Calculated properties

MACE-MPA-0 (machine-learned potential) gives Rb4Hg2O (C2/m) (remark: doubtful: it relaxed to a cell whose proportions differ from the given one's by over 8%) a conventional cell volume (Z = 2) of 623.2 Å³ and a volume per atom of 44.52 Å³.
MACE-MPA-0 (machine-learned potential) predicts that Fe2CoNi2 (R-3m) has a conventional cell volume (hexagonal axes) of 171.4 Å³, a number of atoms in the cell of 15 and a volume per atom of 11.43 Å³.
GGA-PBEsol gives Ca5MgGe2O2 (Imm2) a volume of the unit cell (Z = 2) of 389.1 Å³ and a volume per atom of 19.46 Å³.
SOGGA11 gives Mo2CuAl (P4/mmm) a conventional cell volume of 58.86 Å³ and a number of formula units Z of 1.
r²SCAN predicts that BaTcSbF (P4/nmm) has a unit-cell volume of 185.2 Å³ and a number of atoms in the cell of 8.
r²SCAN+U predicts that NaBaCrF6 (P312) has a unit cell volume of 145.2 Å³ and a number of formula units Z of 1.
rVV10 gives BeZnAt4 (C2) a volume of the conventional unit cell of 463.2 Å³ and a number of formula units Z of 2.
SOGGA predicts that NbNiSi (P63mc) has a volume of the conventional unit cell (6 atoms) of 80.32 Å³ and a volume per atom of 13.39 Å³.
SevenNet-l3i5 (machine-learned potential) gives Ta4Nb4Cr12Co3Ni (C2/m) a cell volume of 656.0 Å³, a number of formula units Z of 2 and a volume per atom of 13.67 Å³.
LDA gives NiAs-type barium monoxide (P63/mmc) a unit-cell volume (4 atoms) of 78.35 Å³.
r²SCAN predicts that TaNb2WO8 (Cmm2) has a unit cell volume of 279.2 Å³ and a number of atoms in the cell of 24.
MACE-MPA-0+D3(BJ) (machine-learned potential) gives ordered Ga0.75Al0.25As (P3m1) a volume of the unit cell (8 atoms) of 183.5 Å³.
SCAN gives SrPd2As2 (I4/mmm) a unit cell volume of 197.0 Å³ and a number of atoms in the cell of 10.
rev-vdW-DF2 predicts that Y2SnN (R-3m) has a volume of the conventional unit cell (hexagonal axes) of 250.5 Å³ and a number of formula units Z of 3.
vdW-DF3-opt2 gives chalcopyrite copper aluminium diselenide (I-42d) a unit cell volume (16 atoms) of 349.0 Å³ and a volume per atom of 21.81 Å³.
GGA-PBEsol gives AlB2-type TiB2 (P6/mmm) a unit cell volume of 25.21 Å³ and a number of atoms in the cell of 3.